Within r2SCAN, the lead telluride PbTe in P6₃/mmc is found to have a volume of the conventional unit cell (Z = 2) of 141.7 Å³ and a volume per atom of 35.44 Å³.
Within PET-OMat-S (machine-learned potential), the lithium magnesium bromide Li₂MgBr₄ in Cmmm is found to have a volume of the conventional unit cell (Z = 2) of 340.2 Å³.